Task: estimate the r2SCAN meta-GGA result for Mg<sub>2</sub>N<sub>4</sub>SiSn [I-42m, #121].
Answer: unit cell volume (16 atoms) 192.8 Å³ and volume per atom 12.05 Å³

Task: estimate the rev-vdW-DF2 result for KAg2SbS4 [I-42m].
Answer: unit-cell volume 400.8 Å³ and number of atoms in the cell 16

Q: What does MACE-MPA-0 (machine-learned potential) give for NiCu2 [Cmcm]?
A: The unit cell volume (12 atoms) is 138.9 Å³.

Task: estimate the r2SCAN+rVV10 result for TaOI3 [C2/m].
Answer: cell volume 620.6 Å³, number of formula units Z 4 and volume per atom 31.03 Å³

Q: What does r2SCAN+rVV10 give for HgSb<sub>4</sub>Se<sub>7</sub> [P-3m1, #164]?
A: The unit cell volume is 317.8 Å³ and the number of formula units Z is 1.

Task: estimate the r2SCAN+U result for Co<sub>3</sub>Li<sub>4</sub>Ni<sub>3</sub>O<sub>16</sub>Sn<sub>2</sub> [Cm, #8].
Answer: unit cell volume 535.9 Å³, number of formula units Z 2 and volume per atom 9.570 Å³

Task: estimate the PET-MAD-S 1.6 (machine-learned potential) result for Sr2Ag8ZnHg [P-6m2].
Answer: conventional cell volume (12 atoms) 261.3 Å³ and volume per atom 21.78 Å³

Q: What does DFT-LDA give for B<sub>2</sub>Co<sub>3</sub>Sc [P6/mmm, #191]?
A: The unit-cell volume (6 atoms) is 57.95 Å³.

Q: What does r2SCAN meta-GGA give for Al<sub>2</sub>Cu<sub>3</sub>Zn [Imma, #74]?
A: The cell volume V (24 atoms) is 304.8 Å³.

Task: estimate the GFN1-xTB (tight binding) result for Ga<sub>5</sub>InN<sub>6</sub> [P3m1, #156].
Answer: cell volume V (Z = 1) 162.9 Å³

Task: estimate the HSE06 hybrid DFT result for CsKHfF6 [P3m1].
Answer: conventional cell volume 170.6 Å³, number of formula units Z 1 and volume per atom 18.96 Å³

Task: estimate the PBE+U result for thortveitite-type Mn<sub>2</sub>O<sub>7</sub>P<sub>2</sub> [C2/m, #12].
Answer: cell volume (Z = 2) 264.4 Å³ and volume per atom 12.02 Å³

Q: What does rev-vdW-DF2 give for AlPSe [P2<sub>1</sub>/m, #11]?
A: The unit cell volume is 149.8 Å³, the number of formula units Z is 2 and the volume per atom is 24.96 Å³.

Q: What does r2SCAN+rVV10 give for Sc2Se3 [Pnma]?
A: The unit-cell volume (20 atoms) is 419.5 Å³.

Q: What does r2SCAN meta-GGA give for As<sub>3</sub>UY<sub>2</sub> [I4/mmm, #139]?
A: The unit cell volume (Z = 2) is 299.4 Å³ and the volume per atom is 24.95 Å³.

Q: What does rev-vdW-DF2 give for Sb₂AsI₉Br₆Cl₁₈ [P1̄]?
A: The unit-cell volume (36 atoms) is 1169 Å³.